First-principles data

[DFT-r2SCAN] amorphous copper-lanthanum-aluminum (64 at.% Cu, 23 at.% La and 13 at.% Al) (remark: a learned potential made the glass): ρKG(300 K) = 145 μΩ·cm